Compound  Space group  Theory  Frequency of the lowest Γ-point optical mode (negative values denote imaginary frequencies) [cm-1]  Average linear thermal expansion coefficient at 300 K [10⁻⁶/K]  Mode-averaged Grüneisen parameter at T = 300 K  C_p at 300 K [J/(mol K)]  Absolute entropy at 298.15 K [J/(mol K)]
ZnHgCd2Te4  P-4m2  PET-OMAD-S (machine-learned potential)  22.54  5.019  0.514  195.04  380.88